alpha-magnesium antimonide, vacancy on the magnesium sublattice (V_Mg), site 1a at 0 0 0, in the growth that favours it most by r2SCAN+rVV10 with HSE06 band edges => formation energy with Fermi level at valence band top (charge 0) 1.03 eV, formation energy with Fermi level at valence band top (charge -1) 1.04 eV, formation energy with Fermi level at valence band top (charge -2) 1.06 eV
Hf4N3 in R3m, No. 160 by r2SCAN meta-GGA => net moment 0.1 μB/atom
Mg2Pt3Si5 in Cmc2_1, No. 36 by r2SCAN meta-GGA => volume 16 Å³/atom
Ga3AlP4 in I-42m, No. 121, conduction electrons by r2SCAN + spin-orbit coupling => Seebeck coefficient at 900 K (doping 1e+18 per cm³) -678 μV/K, Seebeck coefficient at 900 K (doping 1e+19 per cm³) -480 μV/K, Seebeck coefficient at 900 K (doping 1e+20 per cm³) -287 μV/K, Seebeck coefficient at 900 K (doping 1e+21 per cm³) -126 μV/K
Ag2CdGeO4 in I-4, No. 82 by r2SCAN meta-GGA => energy of formation -1.0 eV/atom
MgCd2Zn2O5 in I-4m2, No. 119, +1.6% biaxial strain in the (001) plane, other dimensions held by MACE-MPA-0 (machine-learned potential) => energy relative to the unstrained cell 4.813 meV/atom, mean in-plane stress, positive in tension 3.337 GPa
KCu3S2 in C2/m, No. 12 by r2SCAN meta-GGA => elastic constant (C46) 8.3 GPa
P in Pm-3m by Meep, on r2SCAN+rVV10 => wire-grid extinction ratio at 248 nm 20.4 dB, wire-grid transmittance at 248 nm 56 %
TaNbCSe2 in P3m1, No. 156 by HISS => calculated band gap 0.0 eV
Ti2PTe2 in R-3m by r2SCAN+D4 => exfoliation energy 18.11 meV/Å²
Y2CuTe in Cmcm, No. 63 by r2SCAN meta-GGA => volume 26 Å³/atom
EuZn(OH)4·H2O in P-1, No. 2 by r2SCAN meta-GGA => magnetisation 0.63 T, spin polarisation at Fermi level 90 %
skutterudite cobalt triarsenide by DD-r2SCANH with spin-orbit coupling => excess of the least direct gap over the band gap by DD-r2SCANH 0.00 eV
Y6Ge2PTe3 in C2/m, No. 12 by r2SCAN+rVV10 => reflectance (450 nm) 32 %, reflectance (550 nm) 34 %, reflectance (633 nm) 37 %, reflectance (650 nm) 37 %
LaP2 in Cc by r2SCAN meta-GGA (remark: signs depend on the cell's orientation) => ions' part of the Pockels coefficient (r11) -0.22 pm/V, ions' part of the Pockels coefficient (r33) -0.88 pm/V, ions' part of the Pockels coefficient (r42) -0.14 pm/V, ions' part of the Pockels coefficient (r62) 0.36 pm/V, ions' part of the Pockels coefficient (r23) -0.33 pm/V, ions' part of the Pockels coefficient (r21) 0.19 pm/V
HfVMo in Imma by G₀W₀@r2SCAN => lifetime of electrons at 2 eV by G0W0 7.3 fs, inelastic mean free path of electrons at 2 eV by G0W0 1.77 nm, inelastic mean free path of electrons at 5 eV by G0W0 0.5 nm, lifetime of holes at 2 eV by G0W0 3.2 fs, inelastic mean free path of holes at 2 eV by G0W0 0.7 nm
Tl2Pa3Se8 in C2/m by r2SCAN+rVV10 => net spin moment (with spin-orbit coupling) 0.82 μB per formula unit
Na2MgGeS4 in I-4, No. 82 by r2SCAN meta-GGA => field gradient Vzz (Mg) 1.17 ×10²¹ V/m², field gradient's asymmetry (Mg) 0.00, quadrupole coupling size (Mg) 5.64 MHz, highest NQR line (Mg) 1.69 MHz, field gradient Vzz (Ge) 2.32 ×10²¹ V/m², field gradient's asymmetry (Ge) 0.00
Mg3CdS4 in P-43m, No. 215, at 300 K by r2SCAN meta-GGA => lattice thermal conductivity 13 W/(m K), isotopically pure lattice thermal conductivity 13 W/(m K), lattice thermal conductivity in 100 nm grains 6.5 W/(m K), lattice thermal diffusivity 8.1 mm²/s, isochoric heat capacity 1.58 MJ/(m³ K), heat capacity weighted anharmonic linewidth percent of frequency 0.93
Ag2ZnSnTeS3 in Cm, No. 8 by r2SCAN+rVV10 => electron density of states mass 0.13 m_e, effective density of conduction states at 300 K 1.1e+18 per cm³, distance to the next conduction band 1.75 eV, hole mass 0.75 m_e, hole density of states mass 3.0 m_e, effective density of valence states at 300 K 1.3e+20 per cm³
SrPdO3 in Cmcm, No. 63 by r2SCAN meta-GGA => bulk modulus 152 GPa
MnCu4C2S2 in P1, No. 1 by r2SCAN+rVV10 => largest atomic moment 4.22 μB, magnetisation 0.00 T, size of the spin polarisation at Fermi level 0.00 %, lead of parallel spins over the best other order -124 meV per magnetic atom
Ba4Bi2O in I4mm, No. 107 by PET-OMat-S+D3(BJ) (machine-learned potential) => volume 37 Å³/atom
tetragonal tungsten bronze Ba3ZrTa4O15 by r2SCAN + spin-orbit coupling => valence spin splitting 0.00 meV, valence spin splitting coefficient α 0.00 eV Å, conduction spin splitting 0.00 meV, conduction spin splitting coefficient α 0.00 eV Å